Calculated properties

Crystal; Space group; Theory; Remark; Result
VCsAs2S7; C2, No. 5; PET-OMat-S (machine-learned potential); -; unit cell volume (22 atoms) 647.2 Å³
Bi2Au3Na2Cs; R-3m, No. 166; PBEsol; doubtful: it relaxed to a cell whose proportions differ from the given one's by over 8%; "volume of the conventional unit cell (hexagonal axes) 682.9 Å³; number of formula units Z 3"
In7AuSr2; P4mm, No. 99; r²SCAN; -; cell volume (Z = 1) 276.0 Å³
Ag4FeLu5; P4/mmm, No. 123; HSE06; doubtful; "unit cell volume (Z = 1) 226.1 Å³; volume per atom 22.61 Å³"
SnZnCdMgS4; I-4, No. 82; HSE06; -; "unit cell volume 400.4 Å³; number of formula units Z 2"
rock-salt NiH; -; PBE; -; "volume of the conventional unit cell 51.56 Å³; number of formula units Z 4; volume per atom 6.446 Å³"
AlAs; -; GFN1-xTB (tight binding); -; "volume of the unit cell 173.7 Å³; number of formula units Z 4"
In5Te2Se2S; R3m, No. 160; r²SCAN; -; "volume of the conventional unit cell (hexagonal axes) 807.1 Å³; number of formula units Z 3"
Nb2Zr3N5; R-3m, No. 166; PBEsol; -; unit cell volume (hexagonal axes, Z = 3) 337.5 Å³
Bi2CaBr2; P-3m1, No. 164; r2SCAN+rVV10; -; "unit cell volume 179.5 Å³; number of atoms in the cell 5"
ZnCu4Y2Si3; P-4m2, No. 115; r²SCAN; -; "unit cell volume 157.5 Å³; number of formula units Z 1; volume per atom 15.75 Å³"
chalcopyrite CuBSe2; I-42d, No. 122; r2SCAN+rVV10; -; "unit cell volume 267.5 Å³; number of formula units Z 4"
YCo2B2; Fmmm; PBEsol; -; unit cell volume (20 atoms) 228.4 Å³
GaMnCr2N; Pmm2, No. 25; r²SCAN; -; volume of the conventional unit cell (5 atoms) 62.65 Å³
AlIn2AsSb2; P3m1, No. 156; LDA; -; unit cell volume (Z = 1) 177.2 Å³
SnThBa2O6; R-3, No. 148; HSEsol; -; "unit cell volume (hexagonal axes) 471.6 Å³; number of atoms in the cell 30"
SnSrN; P4/nmm, No. 129; r²SCAN; -; volume of the unit cell (Z = 2) 127.0 Å³
BaSiF6; Fm-3m, No. 225; HSE06; -; unit-cell volume (32 atoms) 629.1 Å³
TiGaSc2O5; P6_3/mmc, No. 194; r2SCAN+U; -; cell volume (Z = 2) 219.2 Å³
CdO; F-43m, No. 216; SCAN; -; "cell volume 129.6 Å³; number of formula units Z 4; volume per atom 16.20 Å³"
GaSc2B2; C2/m, No. 12; r²SCAN; -; "cell volume 2248 Å³; number of formula units Z 32; volume per atom 14.05 Å³"
NiRuSi2; Cm, No. 8; PBEsol; -; "unit cell volume 95.54 Å³; number of atoms in the cell 8"
AlIn3F6; Immm, No. 71; r²SCAN; -; "cell volume V 356.0 Å³; number of formula units Z 2"
Al3As2P; Cc, No. 9; PBEsol; -; conventional cell volume (Z = 4) 529.4 Å³